DFT results

Formula & Symmetry & Theory & Result \\
\hline
WMoSe$_{4}$ & P$\bar{6}$m2, no. 187 & r2SCAN+rVV10 & volume of the conventional unit cell (6 atoms) 123.9 Å³; volume per atom 20.66 Å³ \\
CrS2 & P-3m1 & r2SCAN+rVV10 & unit cell volume (Z = 1) 51.69 Å³; volume per atom 17.23 Å³ \\
Bi$_{2}$Te$_{2}$Se & C2/m, no. 12 & SCAN+rVV10 & volume of the unit cell (Z = 2) 326.1 Å³ \\
Ga$_{4}$As$_{3}$N & P$\bar{4}$3m, no. 215 & r2SCAN & unit cell volume (Z = 1) 155.5 Å³ \\